Calculated properties

| Crystal | Space group | Theory | Result |
|---|---|---|---|
| Y-Pd-Al compound YPd₂Al₄ | Pnma | r2SCAN meta-GGA | ΔE_hull 45 meV per atom; cohesive energy (E_coh) 4.59 eV/atom; DOS at the Fermi level 0.35 per eV per atom; unenhanced Sommerfeld coefficient γ 5.81 mJ/(mol K²); crystallographic density D_x 5.62 g/cc |
| SrNiIrB₂ (strontium nickel iridium boride) | I4̄m2 | r2SCAN meta-GGA | ΔE_hull 83 meV per atom; cohesive energy (E_coh) 5.67 eV/atom; DOS at the Fermi level 0.33 per eV per atom; unenhanced Sommerfeld coefficient γ 3.90 mJ/(mol K²); crystallographic density D_x 8.02 g/cc; ΔE_f with SOC -0.472 eV/atom |
| Cu₂ScTe₃ (copper scandium telluride) | P2₁/m | r²SCAN+rVV10 | ΔE_hull 32 meV per atom; cohesive energy (E_coh) 3.94 eV/atom; DOS at the Fermi level 0.34 per eV per atom; unenhanced Sommerfeld coefficient γ 4.86 mJ/(mol K²); crystallographic density D_x 6.05 g/cc; ΔE_f with SOC -0.611 eV/atom |
| Sr₂Pd₄GeAs₃ | P4̄m2 | r2SCAN meta-GGA | ΔE_hull 46 meV per atom; cohesive energy (E_coh) 4.05 eV/atom; DOS at the Fermi level 0.55 per eV per atom; unenhanced Sommerfeld coefficient γ 13.1 mJ/(mol K²); crystallographic density D_x 7.51 g/cc |